Calculated properties

Ti₂Ru in P4/mmm / PBEsol+DMFT / electronic heat capacity coefficient γ: 8.388 mJ/(mol K²)
LuRh2Ni in P4/mmm, on the lattice of LuPt2Ni / PBEsol+DMFT / electronic heat capacity coefficient γ: 16.500 mJ/(mol K²)
CaTi₂N₃ in Immm / PBEsol+DMFT / electronic heat capacity coefficient γ: 9.816 mJ/(mol K²)
TaV₂S₄Se₂ in P3m1 / PBEsol+DMFT / electronic heat capacity coefficient γ: 34.128 mJ/(mol K²)
TiNiCo₂ in P4/mmm, under 5 GPa pressure / PBEsol+DMFT / electronic heat capacity coefficient γ: 17.940 mJ/(mol K²)
WNi₂ in Immm / PBEsol+DMFT / electronic heat capacity coefficient γ: 4.872 mJ/(mol K²)
Pt3Pd2In in Fddd, at 7.5 GPa / PBEsol+DMFT / electronic heat capacity coefficient γ: 8.370 mJ/(mol K²)
SrRh₂SiAs in I4mm / PBEsol+DMFT / electronic heat capacity coefficient γ: 7.390 mJ/(mol K²)
RuNiP in F-43m / PBEsol+DMFT / electronic heat capacity coefficient γ: 3.663 mJ/(mol K²)
MoSe₂ in P6₃mc / PBEsol+DMFT / electronic heat capacity coefficient γ: 2.058 mJ/(mol K²)
Ti₄GaAlN₂ in P-6m2 / PBEsol+DMFT / electronic heat capacity coefficient γ: 9.928 mJ/(mol K²)
Hf₂FeIr₂CoGa₂ in P-4m2 / PBEsol+DMFT / electronic heat capacity coefficient γ: 22.056 mJ/(mol K²)